Simulation summary

r2SCAN meta-GGA gives Ag2WS4 (space group P-42m) a refractive indices for light polarised (across c) of 2.307 and a refractive indices for light polarised (along c) of 2.073.

HSE06 hybrid DFT predicts that the silicon-vacancy pair (SiGa–VAs) in gallium arsenide (remark: Si_Ga–v_As(-1) can rearrange into a lower defect; Si_Ga–v_As can rearrange into a lower defect; v_As can rearrange into a lower defect) has a binding energy (positive if they attract) (Fermi level at the conduction band's bottom) of 0.62 eV.